Computed values

Ir-Pt-Cu-Ga compound IrPt₄Cu₉Ga₂ (Cmmm), (041)-oriented surface / r²SCAN (remark: on (041), C next to Ir, H to Cu and Ir) / energy of CH4's fragments side by side in r2SCAN: -0.32 eV
MgB2C2 (Pbcm), (001) surface / r²SCAN (remark: on (001), C next to Mg, H to C) / energy of CH4's fragments side by side in r2SCAN: -0.85 eV